DFT results

formula  symmetry  case  functional  surface energy [J/m2]
HfZrIr  Fmmm, orthorhombic  (301) surface  r²SCAN  2.05
WMo2Al8  C2/m, monoclinic  (100) surface, 9.0 Å film  r²SCAN  2.44